Computed values

We ran a learned potential, harmonic, at constant volume, on a structure that the potential relaxed and DFT didn't on Ti2Ir2SnAs (space group P-4m2) (element: Sn) and found that its harmonic heat capacity at 298 K by a learned potential is 140.4 J/(mol K). We ran a learned potential, harmonic, at constant volume, on a structure that the potential relaxed and DFT didn't on TiFe6Si (space group P4/mmm) and found that its harmonic heat capacity at 298 K by a learned potential is 179.2 J/(mol K). When Lu2SnTe4 (space group C2/c) is calculated with PET-MAD, harmonic, at constant volume, on a structure that the potential relaxed and DFT didn't, the harmonic heat capacity at 298 K by a learned potential is 171.5 J/(mol K). We ran a learned potential, harmonic, at constant volume, on a structure that the potential relaxed and DFT didn't on MgNbGe (space group Pnma) (element: Ge) and found that its harmonic heat capacity at 298 K by a learned potential is 68.1 J/(mol K). When NaAuF4 (space group P4/mbm) (element: Na) is calculated with a learned potential, harmonic, at constant volume, on a structure that the potential relaxed and DFT didn't, the harmonic heat capacity at 298 K by a learned potential is 126.6 J/(mol K). When Na2Nb3Tc3Te6 (space group P-6) (element: Na) is calculated with a learned potential, harmonic, at constant volume, on a structure that the potential relaxed and DFT didn't, the harmonic heat capacity at 298 K by a learned potential is 332 J/(mol K). We ran a learned potential, harmonic, at constant volume, on a structure that the potential relaxed and DFT didn't on AgGaSe2 (space group P-4m2) (element: Ag) and found that its harmonic heat capacity at 298 K by a learned potential is 94.8 J/(mol K). We ran a learned potential, harmonic, at constant volume, on a structure that the potential relaxed and DFT didn't on YBiF6 (space group Amm2) and found that its harmonic heat capacity at 298 K by a learned potential is 173.6 J/(mol K). We ran a learned potential, harmonic, at constant volume, on a structure that the potential relaxed and DFT didn't on KMg2Zn2P3 (space group R-3m) and found that its harmonic heat capacity at 298 K by a learned potential is 182.4 J/(mol K). We ran a learned potential, harmonic, at constant volume, on a structure that the potential relaxed and DFT didn't on NaBa2As (space group R-3m) (element: Na) and found that its harmonic heat capacity at 298 K by a learned potential is 98.0 J/(mol K). When IrSi2 (space group Fm-3m) is calculated with a learned potential, harmonic, at constant volume, on a structure that the potential relaxed and DFT didn't, the harmonic heat capacity at 298 K by a learned potential is 66.0 J/(mol K). We ran a learned potential, harmonic, at constant volume, on a structure that the potential relaxed and DFT didn't on CsMgH3 (space group Pm-3m) and found that its harmonic heat capacity at 298 K by a learned potential is 72.5 J/(mol K). When ZrOsSn (space group P-62m) (element: Sn) is calculated with a learned potential, harmonic, at constant volume, on a structure that the potential relaxed and DFT didn't, the harmonic heat capacity at 298 K by a learned potential is 71.4 J/(mol K). We ran a learned potential, harmonic, at constant volume, on a structure that the potential relaxed and DFT didn't on MoO3 (space group P2_1/m) and found that its harmonic heat capacity at 298 K by a learned potential is 72.0 J/(mol K). As measured, MoO3 (Pnma) has a heat capacity of 17.92 cal/(mol K) (298 K). When LiH3SO5 (space group Cc) is calculated with a learned potential, harmonic, at constant volume, on a structure that the potential relaxed and DFT didn't, the harmonic heat capacity at 298 K by a learned potential is 126 J/(mol K). When Sr3AsCl3 (space group Pm-3m) (element: Sr) is calculated with a learned potential, harmonic, at constant volume, on a structure that the potential relaxed and DFT didn't, the harmonic heat capacity at 298 K by a learned potential is 168.7 J/(mol K). We ran a learned potential, harmonic, at constant volume, on a structure that the potential relaxed and DFT didn't on Al2TeO6 (space group P42/mnm) (element: Te) and found that its harmonic heat capacity at 298 K by a learned potential is 143.1 J/(mol K). When BaNiGeN (space group P4/nmm) (element: N) is calculated with a learned potential, harmonic, at constant volume, on a structure that the potential relaxed and DFT didn't, the harmonic heat capacity at 298 K by a learned potential is 89.6 J/(mol K). When Bi4Re2O13 (space group Pc) is calculated with a learned potential, harmonic, at constant volume, on a structure that the potential relaxed and DFT didn't, the harmonic heat capacity at 298 K by a learned potential is 369 J/(mol K). When MgSb2O6 (space group P4_2/mnm) is calculated with a learned potential, harmonic, at constant volume, on a structure that the potential relaxed and DFT didn't, the harmonic heat capacity at 298 K by a learned potential is 155.7 J/(mol K). When Li3Cr2O5 (space group P1) is calculated with a learned potential, harmonic, at constant volume, on a structure that the potential relaxed and DFT didn't, the harmonic heat capacity at 298 K by a learned potential is 180 J/(mol K). When Re6Sn3As11 (space group R3m) (element: Sn) is calculated with a learned potential, harmonic, at constant volume, on a structure that the potential relaxed and DFT didn't, the harmonic heat capacity at 298 K by a learned potential is 464 J/(mol K). We ran a learned potential, harmonic, at constant volume, on a structure that the potential relaxed and DFT didn't on BeVO2(PO4) (space group P1) and found that its harmonic heat capacity at 298 K by a learned potential is 138.6 J/(mol K). We ran PET-MAD, harmonic, at constant volume, on a structure that the potential relaxed and DFT didn't on LiAlPoTe (space group I2_12_12_1) and found that its harmonic heat capacity at 298 K by a learned potential is 91.2 J/(mol K). When ZrB12 (space group Fm-3m) (element: Zr) is calculated with a learned potential, harmonic, at constant volume, on a structure that the potential relaxed and DFT didn't, the harmonic heat capacity at 298 K by a learned potential is 162 J/(mol K). Experiment gives it a heat capacity of 116 J/(mol K) (UB12 type). When CaLaGe3 (space group Cmcm) is calculated with a learned potential, harmonic, at constant volume, on a structure that the potential relaxed and DFT didn't, the harmonic heat capacity at 298 K by a learned potential is 119.5 J/(mol K). When NaAlF4 (space group Pnma) is calculated with a learned potential, harmonic, at constant volume, on a structure that the potential relaxed and DFT didn't, the harmonic heat capacity at 298 K by a learned potential is 117.6 J/(mol K). When tolovkite (IrSbS) (space group P213) (element: Sb) is calculated with a learned potential, harmonic, at constant volume, on a structure that the potential relaxed and DFT didn't, the harmonic heat capacity at 298 K by a learned potential is 67.2 J/(mol K). When Pt4SiH2 (space group I4/mmm) (element: H) is calculated with a learned potential, harmonic, at constant volume, on a structure that the potential relaxed and DFT didn't, the harmonic heat capacity at 298 K by a learned potential is 145.6 J/(mol K). We ran a learned potential, harmonic, at constant volume, on a structure that the potential relaxed and DFT didn't on LiHf6Be22 (space group Fm-3m) and found that its harmonic heat capacity at 298 K by a learned potential is 519 J/(mol K). When Cs6Te2BrCl (space group P4mm) is calculated with a learned potential, harmonic, at constant volume, on a structure that the potential relaxed and DFT didn't, the harmonic heat capacity at 298 K by a learned potential is 247 J/(mol K). When NaLi3S2O8 (space group P-3) is calculated with a learned potential, harmonic, at constant volume, on a structure that the potential relaxed and DFT didn't, the harmonic heat capacity at 298 K by a learned potential is 231 J/(mol K).